DFT results

formula & space group & case & functional & remark & result & experiment \\
\hline
Cu2GaAlSe2S2 & C2 & - & r2SCAN & - & percent a-axis strain at 1% volumetric strain 0.34; percentage b-axis strain at 1% volumetric strain 0.30; percent change in lattice parameter c per 1% change in volume 0.35 & - \\
HgSnS3 & C2221 & temperature: 300, grain: 20 & r2SCAN & - & r2SCAN Boltzmann-transport lattice thermal conductivity κl along the best-conducting direction at room temperature 0.80 W/m-K; average lattice thermal conductivity κL at room temperature without isotope scattering (Boltzmann transport equation, r2SCAN) 0.67 W/m-K; 4-phonon to total scattering rate ratio for heat-carrying modes (phonon BTE, r2SCAN, 300 K) 34.4 %; Λ50 at room temperature (phonon BTE, r2SCAN) 15.2 nm; lattice thermal conductivity along the a axis at room temperature from the Boltzmann transport equation with r2SCAN 0.65 W/m-K; κph(300 K) parallel to b from the Peierls–Boltzmann equation at the r²SCAN level 0.53 W/m-K & - \\
Ag2GeS3 & Cc & (010) surface, ending in S over GeS, from the bulk band edges & HSE06 & - & surface electron affinity (EA) 4.53 eV & - \\
CoSi2(111)/CaMg2As2(0001) interface & - & - & r²SCAN+rVV10 with HSE06 band edges & this method failed a lab check: a barrier's change between two metals on one substrate & Schottky barrier to the conduction band 0.54 eV; Schottky barrier to the valence band 1.30 eV & - \\
Cr3MnAl2 & P4mm & - & r2SCAN & - & shear modulus 85 GPa & - \\
HfPt3Zn2 & P-3m1 & - & r2SCAN & - & ⟨q_Bader⟩(Hf) 1.95 e; ⟨q_Bader⟩(Pt) -1.04 e; ⟨q_Bader⟩(Zn) 0.58 e & - \\
Zn2Ge3O8 & P4332 & - & r2SCAN & - & shear modulus 66.2 GPa; Young's modulus E 175 GPa; Poisson's ratio 0.32; volumetric mass density 5.71 g cm⁻³; bulk modulus of elasticity 163 GPa; AU 0.96 & density = 5.72 g/cm³ (ordered spinel, X-ray density) \\
BaMg6Tl2 & P4/mmm & - & r2SCAN & - & density of states at the Fermi level with spin-orbit coupling 0.36 per eV per atom & - \\
RbGeBiI6 & P312 & - & PBEsol & - & calculated band gap Eg 2.30 eV & - \\
La3YAu4 & P4/mmm & - & r2SCAN & - & Drude plasma energy ħΩ_p 4.89 eV; root-mean-square Fermi velocity 5.77 ×10⁵ m/s; product of electrical resistivity ρ and carrier mean free path λ 12.6 ×10⁻¹⁶ Ω m²; smallest principal plasma frequency 4.13 eV; maximum Drude plasma frequency 5.22 eV; product of bulk resistivity and mean free path (ρ0λ) along the optimal axis 11.0 ×10⁻¹⁶ Ω m² & - \\
Ba2Ag4Sn3Sb & P-4m2 & - & r2SCAN & - & shear modulus 16.7 GPa; Young's modulus E 45.4 GPa; Poisson's ratio 0.36; volumetric mass density 7.27 g cm⁻³; bulk modulus of elasticity 54.2 GPa & - \\
PrRu2Ge2 & I4/mmm & - & r2SCAN & - & formation energy -0.71 eV/atom & - \\
GeSi8C & R3m & +0.5% (10-10) biaxial strain & PET-OMat-S (machine-learned potential) & - & frequency of the lowest Γ-point optical mode (negative values denote imaginary frequencies) 69.49 cm⁻¹ & - \\
Cs2PdSb2 & Cmcm & - & r²SCAN+rVV10 & - & average Bader volume of Cs 40.0 Å³; average Bader volume of Pd 24.2 Å³; average Bader volume of Sb 43.9 Å³ & - \\
Sr3Pd3Ag & Cmcm & - & r2SCAN & - & average Bader volume of Sr 20.6 Å³; average Bader volume of Pd 29.8 Å³; average Bader volume of Ag 26.7 Å³ & - \\
LiCa3In & Cmcm & - & r2SCAN & - & shear modulus 19 GPa; Young's modulus E 45 GPa & - \\
ThPt15In2Sn2 & P4/mmm & - & r2SCAN & - & incompressibility 211 GPa & - \\
TlBe2NpCl8 & R-3 & - & HSE06 & - & calculated smallest direct band-gap energy Eg,dir 3.87 eV & - \\
LaPdAu4 & P-6m2 & - & PBEsol + spin-orbit coupling & - & unscreened plasma energy ħω_pl 4.0 eV; root-mean-square Fermi velocity 0.53 ×10⁶ m/s; D(EF) including both spins 0.42 per eV per atom; λe-ph 0.40; transport electron-phonon coupling constant 0.39; energy below which phonons contribute 50% of the transport coupling constant λtr 6.5 meV & - \\
C16H13NO6W & P-1 & - & r²SCAN+rVV10 & - & E_above_hull 375 meV per atom; energy of cohesion 5.19 eV/atom; volumetric mass density 2.13 g cm⁻³; formation energy per atom including spin-orbit coupling -0.219 eV/atom & - \\
RaGa2Po4 & I422 & - & r²SCAN+rVV10 & - & E_above_hull 6 meV per atom; energy of cohesion 3.17 eV/atom; volumetric mass density 7.37 g cm⁻³; formation energy per atom including spin-orbit coupling -0.583 eV/atom & - \\
Na2HgGeTe4 & I-42m & (100) surface & r2SCAN & - & surface formation energy 0.17 J/m² & - \\
Gd2Si2O7 & Pnma & temperature: 600 K & r2SCAN & - & frequency at 50% cumulative lattice thermal conductivity 52 cm⁻¹; frequency at 90% cumulative lattice thermal conductivity 141 cm⁻¹ & - \\
InGaAlSb3 & Imm2 & (010) surface, terminated by InGaAlSb3 over InGaAlSb3 & r²SCAN+rVV10 & - & calculated surface electronic gap 0.63 eV & - \\